First-principles data

PBEsol predicts that orthorhombic Ag2Pd3Sb (No. 65) (remark: doubtful: it relaxed to a cell whose proportions differ from the given one's by over 8%) has a unit cell volume (Z = 2) of 194.8 Å³.
PET-OMAD-S+D3(BJ) (machine-learned potential) predicts that orthorhombic Zr2TeSe3 (No. 31) has a unit cell volume of 287.9 Å³ and a number of formula units Z of 2.